Calculated properties

- Cu2ZrSeS2 [C2/m], electrons: HSE06 with spin–orbit coupling (S²σ/τ)_max at T = 300 K subject to abs(S) ≥ 100 μV/K 5.5 ×10¹⁰ W/(m K² s)
- CaMg3(CO3)4 [R32], holes: r2SCAN with spin–orbit coupling (remark: The holes are so heavy that they may hop rather than move in bands, which the calculation assumes) largest ratio of power factor to scattering time at 300 K 1.4 ×10¹⁰ W/(m K² s), largest ratio of power factor to scattering time at 600 K 0.80 ×10¹⁰ W/(m K² s), largest ratio of power factor to scattering time at 900 K 1.2 ×10¹⁰ W/(m K² s)
- LaSeF [P6_3/mmc, hexagonal], n-type carriers: r2SCAN with spin–orbit coupling largest ratio of power factor to scattering time at 300 K 2.7 ×10¹⁰ W/(m K² s), largest ratio of power factor to scattering time at 600 K 7.3 ×10¹⁰ W/(m K² s)
- Sc2(CN2)3 [C2/m], holes: HSE06 with spin–orbit coupling largest ratio of power factor to scattering time at 300 K 8.5 ×10¹⁰ W/(m K² s), largest ratio of power factor to scattering time at 600 K 17 ×10¹⁰ W/(m K² s), largest ratio of power factor to scattering time at 900 K 25 ×10¹⁰ W/(m K² s)
- Na2Sn(C2O4)2 [C2/c, monoclinic], hole carriers: r2SCAN with spin–orbit coupling largest ratio of power factor to scattering time at 300 K 13 ×10¹⁰ W/(m K² s), largest ratio of power factor to scattering time at 600 K 15 ×10¹⁰ W/(m K² s), largest ratio of power factor to scattering time at 900 K 13 ×10¹⁰ W/(m K² s)
- Li2Sb [P-62c], electrons: HSE06 with spin–orbit coupling largest ratio of power factor to scattering time at 300 K 1.2 ×10¹⁰ W/(m K² s)
- CaHPO4 [P1, triclinic], n-type carriers: HSE06 with spin–orbit coupling largest ratio of power factor to scattering time at 300 K 3.0 ×10¹⁰ W/(m K² s), largest ratio of power factor to scattering time at 600 K 8.3 ×10¹⁰ W/(m K² s), largest ratio of power factor to scattering time at 900 K 15 ×10¹⁰ W/(m K² s)
- ZnGa2SeS3 [P1, triclinic], hole carriers: r2SCAN with spin–orbit coupling (S²σ/τ)_max at T = 300 K subject to abs(S) ≥ 100 μV/K 13 ×10¹⁰ W/(m K² s)
- Ba2In2O5 [P4/mmm, tetragonal], n-type carriers: HSE06 with spin–orbit coupling largest ratio of power factor to scattering time at 300 K 2.1 ×10¹⁰ W/(m K² s), largest ratio of power factor to scattering time at 600 K 5.8 ×10¹⁰ W/(m K² s), largest ratio of power factor to scattering time at 900 K 10 ×10¹⁰ W/(m K² s)
- Cu2CdGeSe2S2 [C2], electrons: HSE06 with spin–orbit coupling largest ratio of power factor to scattering time at 300 K 1.5 ×10¹⁰ W/(m K² s), largest ratio of power factor to scattering time at 600 K 6.2 ×10¹⁰ W/(m K² s), largest ratio of power factor to scattering time at 900 K 14 ×10¹⁰ W/(m K² s)
- UO2(H2AsO4)2·H2O [C2/c], electrons: HSE06 with spin–orbit coupling (remark: The electrons are so heavy that they may hop rather than move in bands, which the calculation assumes) largest ratio of power factor to scattering time at 300 K 0.39 ×10¹⁰ W/(m K² s), largest ratio of power factor to scattering time at 600 K 0.23 ×10¹⁰ W/(m K² s), largest ratio of power factor to scattering time at 900 K 0.17 ×10¹⁰ W/(m K² s)
- Hg4Te3Se [Pmn21], electrons: r2SCAN with spin–orbit coupling (remark: The undoped crystal's own electrons and holes change the coefficient by 10 μV/K or more up to 10¹⁸ per cm³ at 300 K, up to 10¹⁹ at 600 K and up to 10¹⁹ at 900 K, and the second set's often at heavier doping and lower temperature too. Those values hang on the gap, and on giving electrons and holes the same relaxation time. r2SCAN usually makes a gap too narrow. HSE06 gives these bands no gap) (S²σ/τ)_max at T = 300 K subject to abs(S) ≥ 100 μV/K 1.1 ×10¹⁰ W/(m K² s)
- jeremejevite (Al6(BO3)5F3), hole carriers: r2SCAN with spin–orbit coupling (remark: The holes are so heavy that they may hop rather than move in bands, which the calculation assumes) largest ratio of power factor to scattering time at 300 K 9.3 ×10¹⁰ W/(m K² s)
- cubic PrAlO3, hole carriers: HSE06 largest ratio of power factor to scattering time at 300 K 15 ×10¹⁰ W/(m K² s), largest ratio of power factor to scattering time at 600 K 46 ×10¹⁰ W/(m K² s), largest ratio of power factor to scattering time at 900 K 79 ×10¹⁰ W/(m K² s)
- BaYSe2F [P4/mmm, tetragonal], hole carriers: r2SCAN with spin–orbit coupling (S²σ/τ)_max at T = 300 K subject to abs(S) ≥ 100 μV/K 4.1 ×10¹⁰ W/(m K² s)
- Rb4Mg3H10 [Cmce], electrons: HSE06 with spin–orbit coupling largest ratio of power factor to scattering time at 300 K 11 ×10¹⁰ W/(m K² s), largest ratio of power factor to scattering time at 600 K 28 ×10¹⁰ W/(m K² s), largest ratio of power factor to scattering time at 900 K 40 ×10¹⁰ W/(m K² s)
- ScGaO3 [P6_3/mmc, hexagonal], n-type carriers: r2SCAN with spin–orbit coupling largest ratio of power factor to scattering time at 300 K 2.5 ×10¹⁰ W/(m K² s), largest ratio of power factor to scattering time at 900 K 14 ×10¹⁰ W/(m K² s)
- Sr2MgSbAs [Cmc21], holes: HSE06 with spin–orbit coupling largest ratio of power factor to scattering time at 300 K 5.4 ×10¹⁰ W/(m K² s), largest ratio of power factor to scattering time at 600 K 15 ×10¹⁰ W/(m K² s), largest ratio of power factor to scattering time at 900 K 24 ×10¹⁰ W/(m K² s)
- c-Hf3N4, n-type carriers: HSE06 with spin–orbit coupling largest ratio of power factor to scattering time at 300 K 5.1 ×10¹⁰ W/(m K² s), largest ratio of power factor to scattering time at 600 K 14 ×10¹⁰ W/(m K² s), largest ratio of power factor to scattering time at 900 K 25 ×10¹⁰ W/(m K² s)
- Sr2Sb [I4/mmm, tetragonal], n-type carriers: r2SCAN with spin–orbit coupling (remark: The undoped crystal's own electrons and holes change the coefficient by 10 μV/K or more up to 10²⁰ per cm³ at 300 K, up to 10²¹ at 600 K and up to 10²¹ at 900 K, and the second set's often at heavier doping and lower temperature too. Those values, of which some even have their sign reversed, hang on the overlap, and on giving electrons and holes the same relaxation time. r2SCAN can close a real gap) largest ratio of power factor to scattering time at 300 K 2.7 ×10¹⁰ W/(m K² s), largest ratio of power factor to scattering time at 600 K 4.3 ×10¹⁰ W/(m K² s), largest ratio of power factor to scattering time at 900 K 9.2 ×10¹⁰ W/(m K² s)
- SnS [P-1, triclinic], n-type carriers: r2SCAN with spin–orbit coupling (remark: The undoped crystal's own electrons and holes change the coefficient by 10 μV/K or more up to 10¹⁸ per cm³ at 900 K, and the second set's often at heavier doping and lower temperature too. Those values hang on the gap, and on giving electrons and holes the same relaxation time. r2SCAN usually makes a gap too narrow. HSE06 gives these bands a gap of 0.99 eV) largest ratio of power factor to scattering time at 300 K 9.3 ×10¹⁰ W/(m K² s), largest ratio of power factor to scattering time at 600 K 29 ×10¹⁰ W/(m K² s), largest ratio of power factor to scattering time at 900 K 51 ×10¹⁰ W/(m K² s)
- CaSeO4 [I41/a], electrons: r2SCAN with spin–orbit coupling largest ratio of power factor to scattering time at 300 K 3.0 ×10¹⁰ W/(m K² s), largest ratio of power factor to scattering time at 600 K 8.2 ×10¹⁰ W/(m K² s), largest ratio of power factor to scattering time at 900 K 15 ×10¹⁰ W/(m K² s)
- LiErGe [P-62m, hexagonal], n-type carriers: HSE06 largest ratio of power factor to scattering time at 300 K 3.1 ×10¹⁰ W/(m K² s), largest ratio of power factor to scattering time at 600 K 9.4 ×10¹⁰ W/(m K² s), largest ratio of power factor to scattering time at 900 K 15 ×10¹⁰ W/(m K² s)
- (UO2)2(C2O4)(OH)2·2H2O [P-1], electrons: r2SCAN with spin–orbit coupling (remark: The electrons are so heavy that they may hop rather than move in bands, which the calculation assumes) largest ratio of power factor to scattering time at 300 K 2.6 ×10¹⁰ W/(m K² s), largest ratio of power factor to scattering time at 600 K 1.6 ×10¹⁰ W/(m K² s), largest ratio of power factor to scattering time at 900 K 1.1 ×10¹⁰ W/(m K² s)
- triclinic Mg2B2O5, hole carriers: HSE06 with spin–orbit coupling largest ratio of power factor to scattering time at 300 K 12 ×10¹⁰ W/(m K² s), largest ratio of power factor to scattering time at 600 K 12 ×10¹⁰ W/(m K² s), largest ratio of power factor to scattering time at 900 K 11 ×10¹⁰ W/(m K² s)
- MgAuO2 [Cmmm, orthorhombic], n-type carriers: HSE06 with spin–orbit coupling largest ratio of power factor to scattering time at 300 K 32 ×10¹⁰ W/(m K² s), largest ratio of power factor to scattering time at 600 K 45 ×10¹⁰ W/(m K² s), largest ratio of power factor to scattering time at 900 K 47 ×10¹⁰ W/(m K² s)
- Ba2HfZrS6 [Fm-3m, cubic], hole carriers: HSE06 with spin–orbit coupling largest ratio of power factor to scattering time at 300 K 24 ×10¹⁰ W/(m K² s), largest ratio of power factor to scattering time at 600 K 56 ×10¹⁰ W/(m K² s), largest ratio of power factor to scattering time at 900 K 86 ×10¹⁰ W/(m K² s)
- Cu2HgGeTe2Se2 [C2], electrons: r2SCAN with spin–orbit coupling (remark: The undoped crystal's own electrons and holes change the coefficient by 10 μV/K or more up to 10¹⁹ per cm³ at 300 K, up to 10¹⁹ at 600 K and up to 10²⁰ at 900 K, and the second set's often at heavier doping and lower temperature too. Those values hang on the overlap, and on giving electrons and holes the same relaxation time. r2SCAN can close a real gap. HSE06 gives these bands a gap of 0.34 eV) (S²σ/τ)_max at T = 300 K subject to abs(S) ≥ 100 μV/K 3.6 ×10¹⁰ W/(m K² s), (S²σ/τ)_max at T = 600 K subject to abs(S) ≥ 100 μV/K 11 ×10¹⁰ W/(m K² s), (S²σ/τ)_max at T = 900 K subject to abs(S) ≥ 100 μV/K 20 ×10¹⁰ W/(m K² s)
- SiAsTe3 [R-3, rhombohedral], hole carriers: r2SCAN with spin–orbit coupling (remark: The undoped crystal's own electrons and holes change the coefficient by 10 μV/K or more up to 10¹⁸ per cm³ at 600 K and up to 10¹⁹ at 900 K, and the second set's often at heavier doping and lower temperature too. Those values hang on the gap, and on giving electrons and holes the same relaxation time. r2SCAN usually makes a gap too narrow. HSE06 gives these bands a gap of 0.89 eV) largest ratio of power factor to scattering time at 300 K 12 ×10¹⁰ W/(m K² s), largest ratio of power factor to scattering time at 600 K 26 ×10¹⁰ W/(m K² s), largest ratio of power factor to scattering time at 900 K 40 ×10¹⁰ W/(m K² s)
- DyCu4In [F-43m, cubic], hole carriers: r2SCAN with spin–orbit coupling (remark: The undoped crystal's own electrons and holes change the coefficient by 10 μV/K or more up to 10²¹ per cm³ at 300 K, up to 10²¹ at 600 K and up to 10²¹ at 900 K, and the second set's often at heavier doping and lower temperature too. Those values hang on the overlap, and on giving electrons and holes the same relaxation time. r2SCAN can close a real gap. In the DFT code and without spin-orbit coupling, HSE06 gives these bands no gap) largest ratio of power factor to scattering time at 300 K 15 ×10¹⁰ W/(m K² s), largest ratio of power factor to scattering time at 600 K 62 ×10¹⁰ W/(m K² s), largest ratio of power factor to scattering time at 900 K 95 ×10¹⁰ W/(m K² s)
- Na2CaP4O12 [P4/nbm], holes: HSE06 with spin–orbit coupling largest ratio of power factor to scattering time at 300 K 4.5 ×10¹⁰ W/(m K² s), largest ratio of power factor to scattering time at 600 K 7.5 ×10¹⁰ W/(m K² s)
- BaBPO5 [P3_121, trigonal], hole carriers: r2SCAN with spin–orbit coupling largest ratio of power factor to scattering time at 300 K 8.5 ×10¹⁰ W/(m K² s), largest ratio of power factor to scattering time at 600 K 12 ×10¹⁰ W/(m K² s), largest ratio of power factor to scattering time at 900 K 12 ×10¹⁰ W/(m K² s)